Calculations on WCr$_2$ (Fd$\bar{3}$m) with PBEsol+DMFT yield an electronic specific heat coefficient of 13.503 mJ/(mol K²).